First-principles data

- Ba2Pt4Ga3Sn (P-4m2): r2SCAN V_zz(Ba) 1.74 ×10²¹ V/m², Ba quadrupolar asymmetry parameter η_Q 0.82, Ba quadrupolar coupling magnitude 9.94 MHz, highest nuclear quadrupole resonance frequency of barium 5.50 MHz, V_zz(Sn) -8.58 ×10²¹ V/m², Sn quadrupolar asymmetry parameter η_Q 0.00
- CrPS (P213): r2SCAN V_zz(S) 11.8 ×10²¹ V/m², S quadrupolar asymmetry parameter η_Q 0.00, S quadrupolar coupling magnitude 19.8 MHz, highest nuclear quadrupole resonance frequency of sulfur 9.88 MHz
- C20H24N6NiO4 (P-1): r2SCAN+rVV10 V_zz(Ni) -10.3 ×10²¹ V/m², Ni quadrupolar asymmetry parameter η_Q 0.71, Ni quadrupolar coupling magnitude 40.5 MHz, highest nuclear quadrupole resonance frequency of nickel 21.9 MHz
- Rb3Y3SnSe8 (R-3m): r2SCAN+rVV10 V_zz(Rb) -5.87 ×10²¹ V/m², Rb quadrupolar asymmetry parameter η_Q 0.34, Rb quadrupolar coupling magnitude 18.9 MHz, highest nuclear quadrupole resonance frequency of rubidium 9.66 MHz, V_zz(Y) 2.37 ×10²¹ V/m², Y quadrupolar asymmetry parameter η_Q 0.04
- Sr2CoCuN (P4/mmm): r2SCAN V_zz(Sr) -12.5 ×10²¹ V/m², Sr quadrupolar asymmetry parameter η_Q 0.28, Sr quadrupolar coupling magnitude 92.3 MHz, highest nuclear quadrupole resonance frequency of strontium 15.3 MHz, V_zz(Co) -0.04 ×10²¹ V/m², V_zz(Cu) -1.07 ×10²¹ V/m²
- LiCaAs (Pnma): r2SCAN V_zz(Li) 0.031 ×10²¹ V/m², Li quadrupolar asymmetry parameter η_Q 1, Li quadrupolar coupling magnitude 0.030 MHz, highest nuclear quadrupole resonance frequency of lithium 0.017 MHz, V_zz(Ca) 1.52 ×10²¹ V/m², Ca quadrupolar asymmetry parameter η_Q 0.17
- Cs6VP4 (P63mc): r2SCAN+rVV10 V_zz(V) 0.10 ×10²¹ V/m², V quadrupolar asymmetry parameter η_Q 0.00, V quadrupolar coupling magnitude 0.129 MHz, highest nuclear quadrupole resonance frequency of vanadium 0.028 MHz
- Ca4Bi2S (I4/mmm): r2SCAN+rVV10 V_zz(Bi) -25.5 ×10²¹ V/m², Bi quadrupolar asymmetry parameter η_Q 0.00, Bi quadrupolar coupling magnitude 260 MHz, highest nuclear quadrupole resonance frequency of bismuth 43.4 MHz, V_zz(S) 4.20 ×10²¹ V/m², S quadrupolar asymmetry parameter η_Q 0.00
- Ca5Ag12Zn2 (C2/m): r2SCAN V_zz(Zn) 1.35 ×10²¹ V/m², Zn quadrupolar asymmetry parameter η_Q 0.54, Zn quadrupolar coupling magnitude 3.99 MHz, highest nuclear quadrupole resonance frequency of zinc 1.14 MHz
- Ti5GaAl4 (P4/mmm): r2SCAN V_zz(Ga) -8.82 ×10²¹ V/m², Ga quadrupolar asymmetry parameter η_Q 0.00, Ga quadrupolar coupling magnitude 36.5 MHz, highest nuclear quadrupole resonance frequency of gallium 18.2 MHz
- C16H12Cl3FeN2O2 (P-1): r2SCAN+rVV10 V_zz(Fe) -7.47 ×10²¹ V/m², Fe quadrupolar asymmetry parameter η_Q 0.24
- Ba2La2Ge4O13 (C2/c): r2SCAN V_zz(Ba) 9.04 ×10²¹ V/m², Ba quadrupolar asymmetry parameter η_Q 0.96, Ba quadrupolar coupling magnitude 51.6 MHz, highest nuclear quadrupole resonance frequency of barium 29.5 MHz, V_zz(La) -6.13 ×10²¹ V/m², La quadrupolar asymmetry parameter η_Q 0.92